Computed values

At the r2SCAN+U level, monoclinic K6Fe2O5 (Cm, monoclinic) shows a Psp of 2.2 μC/cm2, a ferroelectric switching barrier (upper bound) of 2.4 meV/atom, an upper bound on the polar well depth of 2.4 meV/atom, an upper bound on the theoretical polarization switching field of 14.8 MV/cm and an E_nonpolar − E_polar of 2.4 meV/atom.
At the r2SCAN level, trigonal BaGe4O9 (barium tetragermanate) (P321, trigonal) shows a Psp of 0.0 μC/cm2.
At the r2SCAN+U level, triclinic Mg2MnAsO6 (P1, triclinic) shows a Psp of 72.3 μC/cm2 and a ferroelectric switching barrier (upper bound) of 76.2 meV/atom.
According to r2SCAN, monoclinic LaMoO4Br (Pc, monoclinic) has a Psp of 34.7 μC/cm2, a ferroelectric switching barrier (upper bound) of 39.8 meV/atom, an upper bound on the polar well depth of 2.1 meV/atom, an upper bound on the theoretical polarization switching field of 41.3 MV/cm and an E_nonpolar − E_polar of 2.1 meV/atom.
According to r2SCAN, Ba5Bi2O10 (Cc) has a Psp of 9.1 μC/cm2, a ferroelectric switching barrier (upper bound) of 21.1 meV/atom, an upper bound on the polar well depth of 21.1 meV/atom, an upper bound on the theoretical polarization switching field of 30.9 MV/cm and an E_nonpolar − E_polar of 21.1 meV/atom.